First-principles data

CaAl2O4 (space group P21/m), element: Ca
functional: a learned potential, harmonic, at constant volume, without any electrons' part, on a structure that the potential relaxed and DFT didn't
harmonic heat capacity at 298 K by a learned potential: 118.3 J/(mol K)
expt.: CaAl2O4 (P21/c): heat capacity 120.8 J/(mol K) (298.15 K)

Zn-substituted AuIn2 (1 of 7 Au sites)
functional: DFT-r2SCAN
volume change on forming from the elements: 1.67 %
heat of formation: -0.269 eV/atom
energy above competing phases: -0.0018 eV/atom

RbKBiO3 (space group C2/c)
functional: DFT-r2SCAN
energy above hull: 94 meV/atom
cohesive energy: 3.41 eV/atom
states at Fermi level: 0.17 per eV per atom
unenhanced Sommerfeld coefficient: 2.40 mJ/(mol K²)
density: 5.04 g/cm³
formation energy with spin-orbit coupling: -1.272 eV/atom

Sc2RhSi3 (space group Cm)
functional: DFT-r2SCAN
energy above hull: 95 meV/atom
cohesive energy: 5.41 eV/atom
states at Fermi level: 0.57 per eV per atom
unenhanced Sommerfeld coefficient: 8.04 mJ/(mol K²)
density: 4.77 g/cm³

NbNi5Pt2 (space group Pbam)
functional: DFT-r2SCAN
energy above hull: 71 meV/atom
cohesive energy: 5.39 eV/atom
states at Fermi level: 0.92 per eV per atom
unenhanced Sommerfeld coefficient: 17.36 mJ/(mol K²)
density: 12.79 g/cm³
formation energy with spin-orbit coupling: -0.252 eV/atom

Li10Lu10O19 (space group C2)
functional: r2SCAN, harmonic, at constant volume
harmonic heat capacity at 298 K by r2SCAN: 800 J/(mol K)

YScZnIn (space group F-43m)
functional: DFT-r2SCAN
energy above hull: 56 meV/atom
cohesive energy: 3.47 eV/atom
states at Fermi level: 0.74 per eV per atom
unenhanced Sommerfeld coefficient: 7.00 mJ/(mol K²)
density: 5.77 g/cm³

Sc3ZrRu2 (space group P4/mmm)
functional: DFT-r2SCAN
energy above hull: 96 meV/atom
cohesive energy: 5.47 eV/atom
states at Fermi level: 0.80 per eV per atom
unenhanced Sommerfeld coefficient: 11.40 mJ/(mol K²)
density: 6.27 g/cm³

BaSrGa (space group I4mm)
functional: r2SCAN+rVV10
energy above hull: 37 meV/atom
cohesive energy: 2.71 eV/atom
states at Fermi level: 0.65 per eV per atom
unenhanced Sommerfeld coefficient: 4.59 mJ/(mol K²)
density: 4.12 g/cm³

GeAsS glass (atomic ratio Ge:As:S = 31:37:32)
functional: r2SCAN+rVV10
remark: a learned potential made the glass
vibrational entropy at 300 K: 4.09 k_B per atom
zero-point energy: 34.7 meV/atom

K2MgV2O7 (space group P42/mnm)
functional: DFT-r2SCAN
isochoric heat capacity (50 K): 59 J/(mol K)
isochoric heat capacity (100 K): 119 J/(mol K)
isochoric heat capacity (200 K): 187 J/(mol K)
isochoric heat capacity (298 K): 226 J/(mol K)
isochoric heat capacity (600 K): 272 J/(mol K)
isochoric heat capacity (1000 K): 289 J/(mol K)

MgH2Se2O8 (space group P21/c)
functional: DFT-r2SCAN
isochoric heat capacity (50 K): 40 J/(mol K)
isochoric heat capacity (100 K): 92 J/(mol K)
isochoric heat capacity (200 K): 164 J/(mol K)
isochoric heat capacity (298 K): 207 J/(mol K)
isochoric heat capacity (600 K): 269 J/(mol K)
isochoric heat capacity (1000 K): 295 J/(mol K)

Ti3Ta3Si4 (space group Amm2)
functional: DFT-r2SCAN
energy above hull: 0.0 meV/atom
cohesive energy: 6.43 eV/atom
states at Fermi level: 0.32 per eV per atom
unenhanced Sommerfeld coefficient: 7.5 mJ/(mol K²)
density: 8.67 g/cm³
formation energy with spin-orbit coupling: -0.773 eV/atom

Ni2In(s)
functional: DFT-r2SCAN
volume change on forming from the elements: -13.77 %
heat of formation: -3.00 kJ/mol
energy above competing phases: 39.93 kJ/mol

Zr3Ti2VPd2 (space group C2)
functional: PBEsol+DMFT
electronic heat capacity coefficient γ: 30.896 mJ/(mol K²)

spinel CdCr2S4 (space group Fd-3m)
functional: DFT-r2SCAN
isochoric heat capacity (50 K): 28.7 J/(mol K)
isochoric heat capacity (100 K): 77.7 J/(mol K)
isochoric heat capacity (200 K): 135.1 J/(mol K)
isochoric heat capacity (298 K): 154.7 J/(mol K)
isochoric heat capacity (600 K): 169.4 J/(mol K)
isochoric heat capacity (1000 K): 172.9 J/(mol K)
expt.: heat capacity 38.07 cal/(mol K) (298.15 K)

La5Y3S8 (space group R-3m)
functional: DFT-r2SCAN
energy above hull: 9 meV/atom
cohesive energy: 5.84 eV/atom
states at Fermi level: 0.50 per eV per atom
unenhanced Sommerfeld coefficient: 18.9 mJ/(mol K²)
density: 5.30 g/cm³

GdCo2Si2 (space group I4/mmm)
functional: PBEsol+DMFT
electronic heat capacity coefficient γ: 8.235 mJ/(mol K²)

Sr4H5F3 (space group P-43m)
functional: PET-OMAD-S (machine-learned potential)
mean linear thermal expansion coefficient at 300 K: 19.67 10⁻⁶/K
mean Grüneisen parameter at 300 K: 1.597
heat capacity at constant pressure at 300 K: 211.6 J/(mol K)
entropy at 298.15 K: 250.7 J/(mol K)

AuGeP (space group C2)
functional: DFT-r2SCAN
vibrational entropy (50 K): 10.8 J/(mol K)
vibrational entropy (100 K): 31.2 J/(mol K)
vibrational entropy (200 K): 66.6 J/(mol K)
vibrational entropy (298 K): 92.1 J/(mol K)
vibrational entropy (600 K): 141.6 J/(mol K)
vibrational entropy (1000 K): 179.1 J/(mol K)

ZrRhAu (space group P63/mmc)
functional: DFT-r2SCAN
energy above hull: 88 meV/atom
cohesive energy: 5.53 eV/atom
states at Fermi level: 0.56 per eV per atom
unenhanced Sommerfeld coefficient: 3.99 mJ/(mol K²)
density: 12.46 g/cm³
formation energy with spin-orbit coupling: -0.689 eV/atom

Pr5CuBi3 (space group P63/mcm)
functional: r2SCAN+rVV10
energy above hull: 18 meV/atom
states at Fermi level: 0.79 per eV per atom
unenhanced Sommerfeld coefficient: 16.74 mJ/(mol K²)
density: 8.71 g/cm³
net moment without 4f moments: 0.83 μB per formula unit
formation energy with spin-orbit coupling: -0.841 eV/atom

Cu2Si (space group Cmcm)
functional: DFT-r2SCAN
energy above hull: 89 meV/atom
cohesive energy: 4.13 eV/atom
states at Fermi level: 0.16 per eV per atom
unenhanced Sommerfeld coefficient: 1.14 mJ/(mol K²)
density: 7.22 g/cm³

Sc2Ti3Si4 (space group P21/c)
functional: r2SCAN+DMFT at 600 K with a fixed double counting
magnetic ions' share of the states at the poorer edge of the gap by DMFT, taken as 0 if there is no gap or a wide band sets it: 0.00 %
electronic heat capacity coefficient by DMFT: 17.19 mJ/(mol K²)

AgMg2WO6 (space group P1)
functional: DFT-r2SCAN
vibrational entropy (50 K): 13 J/(mol K)
vibrational entropy (100 K): 47 J/(mol K)
vibrational entropy (200 K): 126 J/(mol K)
vibrational entropy (298 K): 195 J/(mol K)
vibrational entropy (600 K): 345 J/(mol K)
vibrational entropy (1000 K): 466 J/(mol K)

A-site-ordered perovskite Cu3AgV4O12
functional: PBEsol+DMFT
electronic heat capacity coefficient γ: 106.34 mJ/(mol K²)

VMoCo6 (space group P-6m2)
functional: DFT-r2SCAN
energy above hull: 92 meV/atom
cohesive energy: 4.78 eV/atom
states at Fermi level: 0.33 per eV per atom
unenhanced Sommerfeld coefficient: 6.32 mJ/(mol K²)
density: 9.42 g/cm³

Co5Ir (space group P-62m)
functional: DFT-r2SCAN
cohesive energy: 5.11 eV/atom
states at Fermi level: 0.74 per eV per atom
unenhanced Sommerfeld coefficient: 10.50 mJ/(mol K²)
density: 11.81 g/cm³
formation energy with spin-orbit coupling: 0.015 eV/atom

VSnS2Se2 (space group C2/m)
functional: PBEsol+DMFT
electronic heat capacity coefficient γ: 23.010 mJ/(mol K²)

Fe2Ni (space group P-3m1)
functional: DFT-r2SCAN
energy above hull: 81 meV/atom
cohesive energy: 4.66 eV/atom
states at Fermi level: 0.98 per eV per atom
unenhanced Sommerfeld coefficient: 6.93 mJ/(mol K²)
density: 8.23 g/cm³

La5Sn3I (space group P63/mcm)
functional: DFT-r2SCAN
energy above hull: 0.0 meV/atom
cohesive energy: 4.43 eV/atom
states at Fermi level: 0.41 per eV per atom
unenhanced Sommerfeld coefficient: 8.82 mJ/(mol K²)
density: 6.57 g/cm³
formation energy with spin-orbit coupling: -1.023 eV/atom

TiNb2Ga4 (space group I4/mmm), (101) surface plane, 4.2 Å slab
functional: PBEsol+DMFT
electronic heat capacity coefficient γ: 14.623 mJ/(mol K²)